Computed values

According to HSE06, on the structure from r2SCAN+U, of the electrons alone, at long wavelengths, CaMnC2O6 (No. 148) has a n (HSE06) of 1.666 and an optical birefringence from the HSE06 hybrid functional of 0.189. Experiment gives it a refractive index of 1.54 (kutnahorite, at 589 nm, along c) and a size of the birefringence of 0.19 (kutnahorite, at 589 nm).